formula & symmetry & functional & remark & result \\
\hline
HfAs2O7 & P21/c & r²SCAN & - & cell volume V (40 atoms) 625.2 Å³ \\
Sc2FeGaC & P4/mmm & r2SCAN+rVV10 & - & volume of the unit cell 73.88 Å³; number of formula units Z 1 \\
Pt₃Nb & P4/mmm & LDA & - & cell volume V 60.59 Å³; number of formula units Z 1 \\
Rb₂WO₄ (dirubidium tungstate) & I4/mmm & r²SCAN & - & conventional cell volume 223.6 Å³; number of atoms in the cell 14 \\
CuAuSn6Bi2 & C2 & MACE-MPA-0 (machine-learned potential) & - & unit-cell volume 531.8 Å³; number of atoms in the cell 20 \\
VCoB5 & P-3m1 & r²SCAN & - & unit-cell volume 109.2 Å³; number of atoms in the cell 14 \\
AuRbI₂ & I4̄2m & r2SCAN+rVV10 & - & conventional cell volume (16 atoms) 636.5 Å³; volume per atom 39.78 Å³ \\
Ni₂Ce₃O₆ & I4/mmm & r²SCAN & doubtful & volume of the conventional unit cell 284.3 Å³; number of atoms in the cell 22 \\
GaAuY & P6₃/mmc & r²SCAN & - & unit cell volume (6 atoms) 124.6 Å³; volume per atom 20.77 Å³ \\
TaTl₂NaSe₄ & I4̄2m & PBEsol & - & unit-cell volume 449.0 Å³; number of formula units Z 2; volume per atom 28.06 Å³ \\
InKSbH & R3m & PBEsol & - & cell volume (hexagonal axes, 12 atoms) 340.3 Å³; volume per atom 28.35 Å³ \\
CrB-type niobium monoboride & - & vdW-DF3-opt2 & - & unit cell volume 91.02 Å³; number of atoms in the cell 8 \\
Co₆PtMn₅ & Cmmm & PBEsol & - & conventional cell volume 273.0 Å³; number of formula units Z 2; volume per atom 11.37 Å³ \\
VSiC₂ & P4̄m2 & PET-OMat-S (machine-learned potential) & - & conventional cell volume 44.65 Å³; number of atoms in the cell 4 \\
MoZr₂MnB₈ & Pmmm & PBEsol & - & cell volume (12 atoms) 109.4 Å³ \\
Hf2TaVC4 & I4/mmm & PET-OMat-S (machine-learned potential) & - & cell volume V 182.4 Å³; number of formula units Z 2 \\
CrTiNbN3 & P3m1 & PET-OMat-S (machine-learned potential) & - & cell volume 117.4 Å³; number of atoms in the cell 12 \\
cubic perovskite SrFeO3 & Pm-3m & r²SCAN & - & unit cell volume (Z = 1) 56.05 Å³ \\
Ag₃Li & I4/mmm & PBEsol & - & unit cell volume (Z = 2) 128.3 Å³ \\
SnGe7 & P3m1 & LAK & - & unit cell volume 207.1 Å³; number of formula units Z 1 \\
rutile-type nickelous fluoride & - & PET-OMat-S (machine-learned potential) & - & cell volume V 69.04 Å³; number of atoms in the cell 6; volume per atom 11.51 Å³ \\
PbSr₂S₃ & P3̄m1 & r²SCAN & - & unit cell volume 164.5 Å³; number of formula units Z 1; volume per atom 27.42 Å³ \\
WCo2Ni & I-4m2 & EAM (force field) & - & volume of the unit cell (Z = 2) 96.76 Å³ \\
SrHfPt2 & P4/mmm & SevenNet-l3i5 (machine-learned potential) & - & volume of the unit cell (4 atoms) 84.93 Å³ \\